Computed values

| Crystal | Space group | Method | Result |
|---|---|---|---|
| Ba9Ge3N2 | P-3m1 | r2SCAN meta-GGA | interband ε2 at 3 eV 12; interband ε2 at 5 eV 4.5 |
| InZnHf₄C₂ | P6̄m2, #187 | r2SCAN meta-GGA | interband ε2 at 3 eV 12; interband ε2 at 5 eV 8.2 |
| CoLaP | I4₁md, #109 | r2SCAN meta-GGA | interband ε2 at 0.5 eV 13; interband ε2 at 0.75 eV 20; interband ε2 at 1 eV 18; interband ε2 at 1.25 eV 23; interband ε2 at 1.5 eV 26; interband ε2 at 2 eV 16 |
| BiSn₃Ta₁₂ | Pmmm, #47 | r2SCAN meta-GGA | interband ε2 at 0.5 eV 54; interband ε2 at 0.75 eV 41; interband ε2 at 1 eV 27; interband ε2 at 1.25 eV 25; interband ε2 at 1.5 eV 28; interband ε2 at 2 eV 28 |
| Ni2CuGa2 | P4/mbm | r2SCAN meta-GGA | interband ε2 at 0.5 eV 32; interband ε2 at 0.75 eV 20; interband ε2 at 1 eV 15; interband ε2 at 1.25 eV 12; interband ε2 at 1.5 eV 15; interband ε2 at 2 eV 20 |